YZnGa (P63/mmc) by r2SCAN meta-GGA => cell volume (6 atoms) 120.5 Å³, volume per atom 20.09 Å³
Ta8Re (I4/mmm, tetragonal) by HSE06 hybrid DFT => volume of the conventional unit cell (Z = 2) 317.5 Å³, volume per atom 17.64 Å³